Calculated properties

* Ga2NP in P3m1: PBEsol volume of the unit cell (12 atoms) 185.4 Å³
* chalcopyrite AlCuSe2 in I-42d, No. 122: r2SCAN unit-cell volume 345.5 Å³, number of atoms in the cell 16
* AlV3Ta2 in R-3m, No. 166: HISS volume of the conventional unit cell (hexagonal axes, 18 atoms) 267.3 Å³
* ZnCd5S3Te3 in Cm, No. 8: HSE06 volume of the conventional unit cell (24 atoms) 695.6 Å³, volume per atom 28.98 Å³
* Co4Ge7Si in C2: PET-OMat-S (machine-learned potential) unit-cell volume 345.1 Å³, number of atoms in the cell 24
* AlB4N5 in I-4m2, No. 119: r2SCAN cell volume 134.2 Å³, number of atoms in the cell 20
* WFeKO5 in P321, No. 150: r2SCAN+U cell volume V (Z = 2) 228.6 Å³
* ScPb2TaO6 in Amm2: WC unit cell volume (20 atoms) 270.0 Å³
* SnPtSi in R-3m, No. 166: r2SCAN+rVV10 cell volume V (hexagonal axes, 18 atoms) 352.1 Å³
* Ti4Ni2O in Fd-3m: r2SCAN cell volume 1436 Å³, number of formula units Z 16
* Hg2MgS3 in Pmn2_1, No. 31: PBEsol unit cell volume 293.4 Å³, number of atoms in the cell 12, volume per atom 24.45 Å³
* SnAl2SrO6 in R32, No. 155: PBEsol unit cell volume (hexagonal axes, Z = 3) 313.5 Å³, volume per atom 10.45 Å³
* LiNbO3-type SnMnO3: PBEsol unit-cell volume (hexagonal axes, Z = 6) 351.5 Å³, volume per atom 11.72 Å³
* Ti2TaHf3N6 in C2/m, No. 12: r2SCAN unit cell volume (Z = 2) 258.7 Å³
* Rb2N2F in C2/m, No. 12: r2SCAN cell volume 218.6 Å³, number of formula units Z 2, volume per atom 21.86 Å³
* Al2GaP3 in P3m1, No. 156: PBEsol volume of the unit cell 122.1 Å³, number of formula units Z 1